DFT results

compound & symmetry & functional & result \\
\hline
Al5BiP4 & I-4 & PET-OMat-S (machine-learned potential) & conventional cell volume (Z = 2) 455.5 Å³; volume per atom 22.77 Å³ \\
AsCl2Rh & P3m1 & r²SCAN+rVV10 & volume of the unit cell 85.72 Å³; number of atoms in the cell 4 \\
Be2GeO7Pm2 & P-421m & r²SCAN & cell volume 277.0 Å³; number of formula units Z 2 \\
HfN5Ta2Zr2 & R-3m & PET-MAD-S 1.6 (machine-learned potential) & volume of the conventional unit cell (hexagonal axes) 343.1 Å³; number of formula units Z 3 \\
Co3Ni & Pm-3m & PET-OMat-S (machine-learned potential) & unit-cell volume 43.30 Å³; number of formula units Z 1; volume per atom 10.82 Å³ \\
Sr4CuAg3Zn2 & Cm & r²SCAN & cell volume V 533.5 Å³; number of atoms in the cell 20; volume per atom 26.68 Å³ \\
Al2AsIn2P3 & R3m & GFN1-xTB (tight binding) & cell volume V (hexagonal axes) 568.9 Å³; number of atoms in the cell 24 \\
zinc metasilicate & C2/m & PBE+D3(BJ) & unit cell volume 206.3 Å³; number of atoms in the cell 20; volume per atom 10.31 Å³ \\
FeNi3Pd & Cmcm & GGA-PBEsol & volume of the unit cell (20 atoms) 229.8 Å³ \\
BaFI & P-6m2 & r²SCAN & cell volume 90.78 Å³; number of formula units Z 1 \\
Al2As3GaIn3P3 & Cm & PET-OMAD-S (machine-learned potential) & unit-cell volume 578.5 Å³; number of atoms in the cell 24 \\
MnNiRh3 & Pnma & r²SCAN & volume of the unit cell 262.2 Å³; number of formula units Z 4 \\